Computed values

Task: estimate the r2SCAN, harmonic, at constant volume result for tetragonal Sr4As2O in I4/mmm (element: O).
Answer: harmonic heat capacity CV at 298 K (r2SCAN) 165.9 J/(mol K)